Computed values

According to r2SCAN, Ba4As2S in I-42d has a Kurtz–Perry effective second-harmonic generation coefficient dKP of 10.0 pm/V, a maximum SHG coefficient d for parallel pump and harmonic polarizations of 13.7 pm/V and a Miller's rule coefficient Δ of 0.037 pm/V.
At the r2SCAN level, Si2CN4 in Aea2 shows a Kurtz–Perry effective second-harmonic generation coefficient dKP of 0.75 pm/V, a maximum SHG coefficient d for parallel pump and harmonic polarizations of 1.12 pm/V and a Miller's rule coefficient Δ of 0.058 pm/V.
According to r2SCAN, Mo2CuBiO8 in P1 has a Kurtz–Perry effective second-harmonic generation coefficient dKP of 33.3 pm/V, a maximum SHG coefficient d for parallel pump and harmonic polarizations of 69.2 pm/V and a Miller's rule coefficient Δ of 0.128 pm/V.
At the r2SCAN level, Sr3Lu4O9 in R32 shows a Kurtz–Perry effective second-harmonic generation coefficient dKP of 0.26 pm/V, a maximum SHG coefficient d for parallel pump and harmonic polarizations of 0.38 pm/V and a Miller's rule coefficient Δ of 0.013 pm/V.
According to r2SCAN, Sr3GeS4 in Pmn2_1 has a Kurtz–Perry effective second-harmonic generation coefficient dKP of 7.51 pm/V, a maximum SHG coefficient d for parallel pump and harmonic polarizations of 13.8 pm/V and a Miller's rule coefficient Δ of 0.101 pm/V.
According to r2SCAN, BaGe6N8 in Imm2 has a Kurtz–Perry effective second-harmonic generation coefficient dKP of 3.96 pm/V, a maximum SHG coefficient d for parallel pump and harmonic polarizations of 8.92 pm/V and a Miller's rule coefficient Δ of 0.056 pm/V.
At the r2SCAN level, Sr3La4O9 in Cc shows a Kurtz–Perry effective second-harmonic generation coefficient dKP of 0.88 pm/V, a maximum SHG coefficient d for parallel pump and harmonic polarizations of 1.97 pm/V and a Miller's rule coefficient Δ of 0.027 pm/V.
At the r2SCAN level, ZnSr2As2 in Cmc2_1 shows a Kurtz–Perry effective second-harmonic generation coefficient dKP of 17.4 pm/V, a maximum SHG coefficient d for parallel pump and harmonic polarizations of 37.2 pm/V and a Miller's rule coefficient Δ of 0.033 pm/V.
At the r2SCAN level, 3R beta-cuprous thiocyanate shows a Kurtz–Perry effective second-harmonic generation coefficient dKP of 13.5 pm/V, a maximum SHG coefficient d for parallel pump and harmonic polarizations of 31.0 pm/V and a Miller's rule coefficient Δ of 0.290 pm/V.
At the r2SCAN level, MgTiIrAl in F-43m shows a Kurtz–Perry effective second-harmonic generation coefficient dKP of 40.4 pm/V, a maximum SHG coefficient d for parallel pump and harmonic polarizations of 55.1 pm/V, an optical index n of 4.354 and a Miller's rule coefficient Δ of 0.007 pm/V.
At the r2SCAN level, WCaSr2O6 in Pmmn shows a Kurtz–Perry effective second-harmonic generation coefficient dKP of 0.00 pm/V and a maximum SHG coefficient d for parallel pump and harmonic polarizations of 0.00 pm/V.
According to r2SCAN, ordered ZnTe0.2Se0.8 in I-4m2 has a Kurtz–Perry effective second-harmonic generation coefficient dKP of 24.0 pm/V, a maximum SHG coefficient d for parallel pump and harmonic polarizations of 32.7 pm/V and a Miller's rule coefficient Δ of 0.126 pm/V.
According to r2SCAN, V2Ta2SrO11 in Cm has a Kurtz–Perry effective second-harmonic generation coefficient dKP of 2.13 pm/V, a maximum SHG coefficient d for parallel pump and harmonic polarizations of 4.18 pm/V and a Miller's rule coefficient Δ of 0.067 pm/V.
According to r2SCAN, SiSeS in Ima2 has a Kurtz–Perry effective second-harmonic generation coefficient dKP of 1.57 pm/V, a maximum SHG coefficient d for parallel pump and harmonic polarizations of 3.04 pm/V and a Miller's rule coefficient Δ of 0.043 pm/V.
At the r2SCAN level, BiGa3B4O12 in R32 shows a Kurtz–Perry effective second-harmonic generation coefficient dKP of 2.53 pm/V, a maximum SHG coefficient d for parallel pump and harmonic polarizations of 3.67 pm/V and a Miller's rule coefficient Δ of 0.127 pm/V.
According to r2SCAN, SiAs4Se8 in F-43m has a Kurtz–Perry effective second-harmonic generation coefficient dKP of 20.3 pm/V, a maximum SHG coefficient d for parallel pump and harmonic polarizations of 27.8 pm/V, an optical index n of 3.61 and a Miller's rule coefficient Δ of 0.012 pm/V.